We ran r2SCAN meta-GGA on As₄BiGaIn₄ [R3m, rhombohedral] and found that its unit-cell volume (hexagonal axes, Z = 3) is 875.6 Å³.
When Cr₂Li₂Se₅Sr [P3, trigonal] is calculated with r2SCAN meta-GGA, the cell volume V is 1289 Å³ and the number of formula units Z is 6.